Computed values

At the HSE06+SOC level, Ag2SnTe3 (space group Cmc21, no. 36) shows an intrinsic c-axis conductivity normalised by the relaxation time τ at 300 K of 0.00077 ×10¹⁸ per Ω m s, an intrinsic c-axis conductivity normalised by the relaxation time τ at 600 K of 0.078 ×10¹⁸ per Ω m s and an intrinsic c-axis conductivity normalised by the relaxation time τ at 900 K of 0.43 ×10¹⁸ per Ω m s. At the r2SCAN+rVV10 level, amorphous SnO2–Ga2O3 (88.3 mol% SnO2, 11.7 mol% Ga2O3) (remark: a learned potential made the glass) shows an average Z*(Ga) of 3.16 e, an average Z*(O) of -2.08 e and an average Z*(Sn) of 4.15 e.